Computed values

* Hf3Zr4TaS16 (P3m1): PBE+D3(BJ) unit cell volume (Z = 1) 509.6 Å³
* monoclinic La2AuS4 (P2_1/c): r2SCAN meta-GGA unit cell volume (Z = 4) 650.2 Å³
* monoclinic Fe4RhPt (P2/m): DFT (PBEsol) unit cell volume 75.33 Å³, number of atoms in the cell 6
* cubic Pd3Lu (Pm-3m): DFT (PBEsol) unit cell volume (Z = 1) 64.98 Å³, volume per atom 16.24 Å³
* Co2NiAg (P21/m): PET-OMat-S (machine-learned potential) unit cell volume 101.0 Å³, number of formula units Z 2, volume per atom 12.62 Å³
* hexagonal sodium tetrahydroborate (NaBH4) (P6_3mc): DFT (PBE) unit cell volume (Z = 2) 114.4 Å³, volume per atom 9.530 Å³
* orthorhombic TiFePd (Imma): DFT (PBE) (remark: doubtful) unit cell volume (Z = 4) 178.5 Å³, volume per atom 14.87 Å³
* B2 ScRu: WC unit cell volume (2 atoms) 32.01 Å³
* rhombohedral WAg5 (R32): HISS unit cell volume (hexagonal axes, 18 atoms) 306.9 Å³
* cubic niobium metal (Nb) (Fd-3m): r2SCAN meta-GGA unit cell volume 449.7 Å³, number of atoms in the cell 24
* Cs2NaRhH6 (P-3m1): r2SCAN meta-GGA unit cell volume (10 atoms) 193.9 Å³
* trigonal Sn2GeS3 (P-3m1): DFT (PBE) unit cell volume 141.5 Å³, number of atoms in the cell 6, volume per atom 23.58 Å³
* trigonal RuPt (P-3m1): DFT (PBEsol) unit cell volume (4 atoms) 57.00 Å³
* orthorhombic Hf2SnGeO8 (Cmm2): DFT (PBEsol) unit cell volume 279.2 Å³, number of atoms in the cell 24
* orthorhombic PbLu2O4 (Cmcm): DFT (PBEsol) unit cell volume 399.6 Å³, number of atoms in the cell 28
* triclinic Co3O(HPO4)(PO4)(OH) (P1): r2SCAN+U unit cell volume (17 atoms) 170.0 Å³
* monoclinic YAl3N4 (Cm): r2SCAN meta-GGA unit cell volume 195.5 Å³, number of atoms in the cell 16, volume per atom 12.22 Å³
* cubic LaYPd4 (F-43m): r2SCAN meta-GGA unit cell volume (Z = 4) 465.4 Å³
* tetragonal BaAlInPo4 (P4_222): SOGGA unit cell volume (14 atoms) 510.3 Å³
* ScHf3N4 (Pm-3m): r2SCAN meta-GGA unit cell volume (8 atoms) 91.92 Å³
* hexagonal germanium monotelluride (GeTe) (P6_3/mmc): r2SCAN meta-GGA unit cell volume (Z = 2) 109.1 Å³
* trigonal SnGe (P-3m1): DFT (PBEsol) unit cell volume 228.1 Å³, number of formula units Z 4
* hexagonal Zn3Al (P6_3/mmc): r2SCAN+rVV10 unit cell volume (8 atoms) 119.0 Å³
* orthorhombic B4N3P (Amm2): r2SCAN meta-GGA unit cell volume 117.6 Å³, number of atoms in the cell 16